At the r²SCAN level, CuPaPO (P4/nmm, No. 129) shows a volume of the unit cell of 118.4 Å³ and a number of formula units Z of 2.
According to r²SCAN, AlIn3As4 (Amm2, No. 38) has a volume of the unit cell of 431.4 Å³ and a number of formula units Z of 2.
At the PBE+D3 level, BaSi6 (Cmcm, No. 63) shows a volume of the unit cell (28 atoms) of 549.8 Å³ and a volume per atom of 19.63 Å³.
At the PBE level, Be2Ir (P63/mmc, No. 194) shows a volume of the unit cell (Z = 4) of 118.3 Å³.
According to r²SCAN, Co3BaN2 (P-3m1, No. 164) has a volume of the unit cell (6 atoms) of 106.9 Å³ and a volume per atom of 17.81 Å³.
At the r²SCAN level, Y8CO4N3 (R-3m, No. 166) shows a volume of the unit cell (hexagonal axes) of 693.6 Å³ and a number of atoms in the cell of 48.
At the r²SCAN+rVV10 level, PdP8 (C2/m, No. 12) shows a volume of the unit cell (18 atoms) of 345.1 Å³.
At the r²SCAN level, AgBi3O6 (P2/m) shows a volume of the unit cell of 153.1 Å³ and a number of atoms in the cell of 10.
According to LDA, Ni7Mn (P-6m2, No. 187) has a volume of the unit cell of 81.71 Å³, a number of atoms in the cell of 8 and a volume per atom of 10.21 Å³.
According to r²SCAN, Ba5PdTlPb (Fmmm) has a volume of the unit cell (Z = 8) of 2651 Å³ and a volume per atom of 41.42 Å³.
At the B1WC level, Ag2HgSnSe2S2 (C2) shows a volume of the unit cell (16 atoms) of 406.4 Å³.
According to r²SCAN, In5CuPtBa (Imm2, No. 44) has a volume of the unit cell of 385.1 Å³, a number of formula units Z of 2 and a volume per atom of 24.07 Å³.
According to r²SCAN+rVV10, AlAgSc2 (P4/mmm, No. 123) has a volume of the unit cell (4 atoms) of 78.08 Å³ and a volume per atom of 19.52 Å³.
At the PET-OMat-S (machine-learned potential) level, Cu2Cd2MgO5 (Cm, No. 8) (remark: not the ground state) shows a volume of the unit cell (Z = 2) of 260.6 Å³ and a volume per atom of 13.03 Å³.
According to optB88-vdW, WMo3N4 (P-3m1) has a volume of the unit cell (8 atoms) of 81.94 Å³ and a volume per atom of 10.24 Å³.
At the HSE06 level, TiZrO4 (I41/amd, No. 141) shows a volume of the unit cell (24 atoms) of 292.8 Å³.
According to PBEsol, HfTaNbC3 (P3m1) has a volume of the unit cell of 68.14 Å³ and a number of formula units Z of 1.
At the PET-OMAD-S (machine-learned potential) level, Pb3GeO8 (Immm, No. 71) shows a volume of the unit cell (Z = 2) of 312.1 Å³.
According to PBE, Ni8DyAs5 (Pmmn, No. 59) has a volume of the unit cell (Z = 2) of 396.2 Å³.
According to PET-OMat-S (machine-learned potential), NiCoGeSi (P21, No. 4) has a volume of the unit cell of 95.62 Å³, a number of formula units Z of 2 and a volume per atom of 11.95 Å³.
According to r²SCAN+rVV10, BiYbBa2Na3Sb2 (Amm2, No. 38) has a volume of the unit cell of 589.1 Å³ and a number of formula units Z of 2.
According to HSE06, Pb4SSe2Te (R3m) has a volume of the unit cell (hexagonal axes) of 716.4 Å³, a number of formula units Z of 3 and a volume per atom of 29.85 Å³.
According to r²SCAN, InPtMgSc (F-43m, No. 216) has a volume of the unit cell of 300.0 Å³ and a number of formula units Z of 4.
According to r²SCAN, AlB2-type ScB2 (P6/mmm) has a volume of the unit cell (3 atoms) of 30.15 Å³.